Simulation summary

| Crystal | Symmetry | Functional | Remark | Result |
|---|---|---|---|---|
| rhombohedral Bi2SnTe4 | R-3m | r2SCAN+rVV10 | - | unit cell volume (hexagonal axes, Z = 3) 715.9 Å³ |
| triclinic YbAg3Cl6 | P-1 | r2SCAN+rVV10 | - | unit cell volume (10 atoms) 241.5 Å³; volume per atom 24.15 Å³ |
| monoclinic InGaAlBSb4 | Pm | PET-OMat-S (machine-learned potential) | - | unit cell volume 227.8 Å³; number of atoms in the cell 8 |
| Sc3BN4 | R-3m | TPSS | - | unit cell volume (hexagonal axes) 239.4 Å³; number of atoms in the cell 24 |
| orthorhombic YHfZrPt2AuSb4 | I2_12_12_1 | r²SCAN | - | unit cell volume 878.4 Å³; number of atoms in the cell 40; volume per atom 21.96 Å³ |
| cubic NiHg4 | Im-3m | PET-OMat-S (machine-learned potential) | - | unit cell volume 237.4 Å³; number of formula units Z 2; volume per atom 23.74 Å³ |
| CdHgO2 | P3m1 | RPBE | - | unit cell volume (4 atoms) 74.32 Å³; volume per atom 18.58 Å³ |
| monoclinic La2Zr2O7 (lanthanum zirconium oxide) | C2/m | r2SCAN+D3(BJ)-ATM | - | unit cell volume 397.9 Å³; number of formula units Z 2 |
| triclinic CuSeO4 (copper(II) selenate) | P-1 | r2SCAN+U+rVV10 | - | unit cell volume 143.5 Å³; number of atoms in the cell 12 |
| tetragonal LaPt2GaGe | I4mm | DFT-LDA | - | unit cell volume 188.1 Å³; number of atoms in the cell 10 |
| orthorhombic BiHfVO6 | P2_12_12 | r²SCAN | - | unit cell volume (Z = 2) 231.3 Å³ |
| K2SrNp2O7 | I4/mmm | r²SCAN | - | unit cell volume 406.6 Å³; number of formula units Z 2 |
| Sc3BSn | Pm-3m | MS2 | - | unit cell volume 100.8 Å³; number of formula units Z 1 |
| HgZn2PAs | P4mm | GGA-PBE | - | unit cell volume (5 atoms) 112.0 Å³ |
| trigonal NiPtCu | P3m1 | PET-OMat-S (machine-learned potential) | - | unit cell volume (Z = 1) 39.00 Å³ |
| H3OCl | R3m | rVV10 | doubtful: two programs disagree under rVV10 | unit cell volume (hexagonal axes) 165.7 Å³; number of atoms in the cell 15 |